First-principles data

When Rb4Nb2Si8O23 (space group P-1) is calculated with r2SCAN, the oxygen 2p occupation number per atom is 5.1 and the centroid of the occupied O 2p PDOS (E_VBM = 0) is -2.59 eV.
We ran r2SCAN on Cs3Ta5O14 (space group P31m) and found that its cesium 5p occupation number per atom is 6.0, its centroid of the occupied Cs 5p PDOS (E_VBM = 0) is -5.46 eV, its tantalum 5d occupation number per atom is 2.5, its centroid of the occupied Ta 5d PDOS (E_VBM = 0) is -2.71 eV, its oxygen 2p occupation number per atom is 4.9 and its centroid of the occupied O 2p PDOS (E_VBM = 0) is -1.58 eV.
We ran r²SCAN+U on Fe3Mn2O24P6Ti (space group #1) and found that its phosphorus 3p occupation number per atom is 1.0, its centroid of the occupied P 3p PDOS (E_VBM = 0) is -5.74 eV, its oxygen 2p occupation number per atom is 5.1 and its centroid of the occupied O 2p PDOS (E_VBM = 0) is -3.54 eV.
We ran r²SCAN+U on Ca2UMoO6 (space group R3) and found that its oxygen 2p occupation number per atom is 4.9 and its centroid of the occupied O 2p PDOS (E_VBM = 0) is -3.47 eV.
We ran r²SCAN+rVV10 on C14H18Cl2N6O6Pd (space group P-1) and found that its palladium 4d occupation number per atom is 8.7, its centroid of the occupied Pd 4d PDOS (E_VBM = 0) is -1.53 eV, its carbon 2p occupation number per atom is 2.7, its centroid of the occupied C 2p PDOS (E_VBM = 0) is -5.70 eV, its oxygen 2p occupation number per atom is 4.2 and its centroid of the occupied O 2p PDOS (E_VBM = 0) is -4.38 eV.
When AlBaMg2 (space group #63) is calculated with r2SCAN, the barium 5p occupation number per atom is 6.0, the centre of gravity of the occupied Ba 5p states with respect to the Fermi energy is -13.93 eV, the aluminum 3p occupation number per atom is 3.7 and the centre of gravity of the occupied Al 3p states with respect to the Fermi energy is -1.53 eV.
We ran r2SCAN on BaLiN3U (space group #11) and found that its barium 5p occupation number per atom is 5.9, its centroid of the occupied Ba 5p PDOS (E_VBM = 0) is -12.71 eV, its uranium 6d occupation number per atom is 2.1, its centroid of the occupied U 6d PDOS (E_VBM = 0) is -3.03 eV, its uranium 5f occupation number per atom is 2.7 and its centroid of the occupied U 5f PDOS (E_VBM = 0) is -1.64 eV.
When NiO6TeTl (space group #102) is calculated with r²SCAN+U, the tellurium 5s occupation number per atom is 0.7, the centroid of the occupied Te 5s PDOS (E_VBM = 0) is -9.79 eV, the tellurium 5p occupation number per atom is 1.3, the centroid of the occupied Te 5p PDOS (E_VBM = 0) is -5.46 eV, the oxygen 2p occupation number per atom is 5.0 and the centroid of the occupied O 2p PDOS (E_VBM = 0) is -2.72 eV.
When WRu2Ir (space group Amm2) is calculated with r2SCAN, the tungsten 5d occupation number per atom is 4.8, the centre of gravity of the occupied W 5d states with respect to the Fermi energy is -3.14 eV, the ruthenium 4d occupation number per atom is 7.2, the centre of gravity of the occupied Ru 4d states with respect to the Fermi energy is -2.90 eV, the iridium 5d occupation number per atom is 7.8 and the centre of gravity of the occupied Ir 5d states with respect to the Fermi energy is -3.76 eV.
When FeMg2Sc6 (space group #38) is calculated with r2SCAN, the scandium 3d occupation number per atom is 1.9, the centre of gravity of the occupied Sc 3d states with respect to the Fermi energy is -1.00 eV, the iron 3d occupation number per atom is 6.9 and the centre of gravity of the occupied Fe 3d states with respect to the Fermi energy is -1.91 eV.
We ran r2SCAN on As2CdO8Th (space group #119) and found that its cadmium 4d occupation number per atom is 10, its centroid of the occupied Cd 4d PDOS (E_VBM = 0) is -5.65 eV, its thorium 6d occupation number per atom is 1.3, its centroid of the occupied Th 6d PDOS (E_VBM = 0) is -2.99 eV, its thorium 5f occupation number per atom is 0.6 and its centroid of the occupied Th 5f PDOS (E_VBM = 0) is -1.85 eV.
We ran r2SCAN on Co2GaIn2 (space group #71) and found that its cobalt 3d occupation number per atom is 7.9, its centre of gravity of the occupied Co 3d states with respect to the Fermi energy is -2.15 eV, its indium 5s occupation number per atom is 1.1, its centre of gravity of the occupied In 5s states with respect to the Fermi energy is -5.63 eV, its indium 5p occupation number per atom is 2.1 and its centre of gravity of the occupied In 5p states with respect to the Fermi energy is -3.77 eV.